With DFT-r2SCAN, we obtain for Sr3MgZn2 (P4/mmm) a distance to the convex hull of 39 meV atom⁻¹, an atomisation energy per atom of 1.80 eV atom⁻¹, a density of states at the Fermi energy of 0.71 per eV per atom, an unenhanced Sommerfeld coefficient γ of 10.08 mJ/(mol K²) and a volumetric mass density of 3.65 g/cm^3. With DFT-r2SCAN, we obtain for Mg8RhAg2 (C2/m) a distance to the convex hull of 40 meV atom⁻¹, an atomisation energy per atom of 2.45 eV atom⁻¹, a density of states at the Fermi energy of 0.33 per eV per atom, an unenhanced Sommerfeld coefficient γ of 8.6 mJ/(mol K²) and a volumetric mass density of 4.00 g/cm^3. With DFT-r2SCAN, we obtain for V2NiB2 (P4/mbm) a distance to the convex hull of 87 meV atom⁻¹, an atomisation energy per atom of 5.93 eV atom⁻¹, a density of states at the Fermi energy of 0.71 per eV per atom, an unenhanced Sommerfeld coefficient γ of 8.40 mJ/(mol K²) and a volumetric mass density of 6.53 g/cm^3. Calculations on Ru2Ni3Ag3 (Pmm2) with PBEsol+DMFT yield an electronic specific-heat coefficient γ of 82.64 mJ/(mol K²).